Calculated properties

r²SCAN+rVV10 predicts that monoclinic Cs2AlCl5 in P21/c, no. 14 has a formation energy relative to the convex hull of 28 meV/atom, a cohesive energy per atom of 3.65 eV per atom and a mass per unit volume of 2.93 g/cc.
r²SCAN+rVV10 predicts that NaMgSbSe3 in P21/m has a formation energy relative to the convex hull of 34 meV/atom, a cohesive energy per atom of 3.27 eV per atom, a mass per unit volume of 4.76 g/cc and an E_form (SOC) of -0.952 eV per atom.
r²SCAN+U gives monoclinic Li6NiFe(CO3)2(PO4)2 in Pm, no. 6 a formation energy relative to the convex hull of 52 meV/atom and a mass per unit volume of 2.96 g/cc.
r²SCAN+rVV10 gives Ge3Te2Se in C2/m a formation energy relative to the convex hull of 73 meV/atom, a cohesive energy per atom of 3.37 eV per atom, a mass per unit volume of 6.17 g/cc and an E_form (SOC) of -0.047 eV per atom.